Calculated properties

Crystal, Space group, Functional, Superconducting transition temperature from isotropic Eliashberg theory [K]
rhombohedral AlB2Li2, "R-3m, #166", isotropic Eliashberg theory in PBEsol, 6.9